Simulation summary

Calculations on ZrRh2Pd in P4/mmm, no. 123 with DFT (PBEsol) yield a resistivity at 300 K of 13.3 μΩ cm.

Calculations on Ti2TaGe6 in C222 with r2SCAN meta-GGA yield a resistivity at 300 K of 19.0 μΩ cm.

Calculations on Sc5RuAl4 in P4/mmm, no. 123 with r2SCAN meta-GGA yield a resistivity at 300 K of 22.6 μΩ cm.

With r2SCAN meta-GGA, we obtain for ScAl3 in R-3m, no. 166 a resistivity at 300 K of 14.0 μΩ cm.

With PBEsol + spin-orbit coupling, we obtain for ZrTaN in P4/nmm, no. 129 a resistivity at 300 K of 21.0 μΩ cm.

With r2SCAN meta-GGA, we obtain for Lu3BC3 in Cmcm a resistivity at 300 K of 46.0 μΩ cm.

Calculations on SrPtGe3 in I4mm, no. 107 with r2SCAN meta-GGA yield a resistivity at 300 K of 22.0 μΩ cm.